Simulation summary

thallium uranium iodide (Tl₃UI₇) [P1]
functional: r2SCAN+U
magnetization: 0.044 T

silver manganese selenide (AgMn₄Se₈) [F-43m]
functional: DFT (r2SCAN)
magnetization: 0.52 T
spin polarization at EF: 100 %

Ta4NbSe10 [R3m]
functional: r2SCAN+rVV10
magnetization: 0.14 T
spin polarization at EF: -46 %

Y6CoIn2 [Fm-3m]
functional: DFT (r2SCAN)
magnetization: 0.10 T
spin polarization at EF: 53 %

Nb4FeRu5 [C2/m]
functional: DFT (r2SCAN)
magnetization: 0.15 T
spin polarization at EF: 21 %

Mo₃S₃I [R-3]
functional: DFT (r2SCAN)
magnetization: 0.059 T
spin polarization at EF: -28 %

Ba-Mg-Cu compound Ba₆MgCu₂ [Immm]
functional: DFT (r2SCAN)
magnetization: 0.007 T
spin polarization at EF: -17 %

Y3BBi [Cmmm]
functional: r2SCAN+rVV10
magnetization: 0.058 T
spin polarization at EF: 5 %

Ce-Ir compound Ce₅Ir₄ [Pnma]
functional: DFT (r2SCAN)
magnetization: 0.19 T
spin polarization at EF: 49 %

Y-Co-Ga compound Y₂Co₁₄Ga₃ [R3m]
functional: DFT (r2SCAN)
magnetization: 1.06 T
spin polarization at EF: -38 %

Sr4Mn3Ge3O15 [P63/m]
functional: DFT (r2SCAN)
magnetization: 0.38 T
spin polarization at EF: 100 %

copper manganese oxide (Cu₃MnO₆) [Cmmm]
functional: r2SCAN+U
magnetization: 0.012 T
spin polarization at EF: 30 %